Rb2NbTe3O12 (space group R-3m) | DFT (r2SCAN) | total spin moment: 0.00 μB/formula unit
Co4 Ni1 Sc5 (space group #123) | rMS-RPBEl | total magnetic moment: 1.42 μB per formula unit
Ga1 H1 Nb1 Ti2 (space group #123) | DFT-PBEsol | magnetic moment: 0.00 μB per formula unit
Co1 Ni2 Pd1 (space group #160) | LDA+SOC | net magnetic moment: 3.30 μB/formula unit
KBe2(BO3)F2 (space group R32) | DFT-PBEsol | net moment: 0.00 μB per formula unit
tetragonal perovskite RbTaO<sub>3</sub> | DFT (r2SCAN) | net moment per formula unit: 0.00 μB
Ba1 Pt1 Pu1 S3 (space group #63) | DFT (r2SCAN) | magnetic moment: 0.00 μB/formula unit
Cr1 Li2 Na1 O4 (space group #121) | hybrid DFT (HSE06) (remark: other calculations of this phase find no net moment) | total spin moment: 1.00 μB per formula unit
B8 Cr1 Zr1 (space group #47) | DFT (r2SCAN) | net magnetic moment per formula unit: 0.00 μB
B2 Li1 Ru2 (space group #141) | DFT (r2SCAN) | magnetic moment: 0.00 μB/formula unit
Heusler ZrCo<sub>2</sub>Al | OFR2 (remark: other calculations of this phase find no net moment) | total magnetic moment per formula unit: 1.0 μB
La2 Li3 O12 V4 (space group #65) | DFT (r2SCAN) | magnetic moment: 0.00 μB per formula unit
K1 Nb1 O2 (space group #194) | r2SCANh | total magnetic moment: 0.00 μB per formula unit
Ga1 In4 Pb5 (space group #83) | DFT (r2SCAN) | net magnetic moment: 0.00 μB per formula unit
Cu1 K1 Na2 O2 (space group #107) | r2SCAN+rVV10 | total magnetic moment: 0.00 μB/formula unit
Ni3 Rh4 (space group #8) | DFT (r2SCAN) | net moment: 4.12 μB/formula unit
La1 Mn4 Si2 (space group #65) | DFT-PBEsol | net magnetic moment per formula unit: 0.00 μB
Cu1 Mn1 P1 (space group #189) | DFT (r2SCAN) (remark: other calculations of this phase find no net moment) | total magnetic moment: 2.73 μB per formula unit
Bi1 Ce1 Na3 O5 (space group #12) | DFT (r2SCAN) | net magnetic moment: 0.00 μB/formula unit
calcium ferrite-type SrIn<sub>2</sub>O<sub>4</sub> | DFT (r2SCAN) | total spin moment: 0.00 μB per formula unit
Ag2 Br8 Ce1 Sn1 (space group #10) | r2SCAN+rVV10 | magnetic moment per formula unit: 0.77 μB
srilankite ZrTi<sub>2</sub>O<sub>6</sub> | hybrid DFT (HSE06) | magnetic moment: 0.00 μB/formula unit
B4 Ca1 Ir5 (space group #42) | DFT-PBE | net magnetic moment: 0.00 μB per formula unit
As3 Bi1 Sc4 (space group #221) | r2SCAN+rVV10 | net moment: 0.00 μB per formula unit